Calculated properties

compound & space group & system & functional & Seebeck coefficient S at 600 K and zero doping [μV K⁻¹] \\
\hline
AlSnTe (aluminum tin telluride) & R-3m & temperature: 600 & a constant relaxation time in r2SCAN with spin-orbit coupling & -63 \\